* 1T-Li2MnO2: rigid-ion Morse (force field) unit cell volume (5 atoms) 46.63 Å³
* Ag4 S2 Te2 Ti1 (C2): B3LYP+SOC unit cell volume (Z = 2) 503.3 Å³
* Ge1 Mo1 Nb2 Si5 (Cm): PBE unit cell volume 265.8 Å³, number of atoms in the cell 18
* Hf5 Rh3 (P63/mcm): r2SCAN unit cell volume (Z = 2) 298.9 Å³
* GaN (gallium mononitride) (R-3m): LAK unit cell volume (hexagonal axes) 149.9 Å³, number of atoms in the cell 12
* cubic perovskite yttrium monoaluminate: PBE unit cell volume (Z = 1) 51.40 Å³
* As1 Ni5 Zr1 (P4/mmm): PBEsol unit cell volume 90.08 Å³, number of atoms in the cell 7
* Li3SbO4 (lithium orthoantimonate) (P2/c): SevenNet-l3i5 (machine-learned potential) unit cell volume 157.7 Å³, number of formula units Z 2, volume per atom 9.856 Å³
* CuAlSe2 (copper aluminum selenide) (P42/m): rVV10 unit cell volume (8 atoms) 209.0 Å³, volume per atom 26.12 Å³
* B2 Ga2 Na2 O7 (P-31c): r2SCAN unit cell volume (26 atoms) 318.0 Å³
* YNb3S6 (Cm): r2SCAN unit cell volume (20 atoms) 400.4 Å³
* Au2 Nb3 Ti3 (R32): r2SCAN+rVV10 unit cell volume (hexagonal axes, 24 atoms) 405.5 Å³, volume per atom 16.90 Å³
* As2 Ga1 K2 Na1 (Ibam): rev-vdW-DF2 unit cell volume (Z = 4) 654.5 Å³, volume per atom 27.27 Å³
* Ag1 Al1 (R-3m): PBEsol unit cell volume (hexagonal axes, 6 atoms) 97.32 Å³
* F5 Fr2 Pt1 (P4/mmm): PET-MAD-S 1.6 (machine-learned potential) unit cell volume (8 atoms) 179.9 Å³, volume per atom 22.49 Å³
* Rb2AgVS4 (Fddd): r2SCAN+D3 unit cell volume (Z = 8) 1757 Å³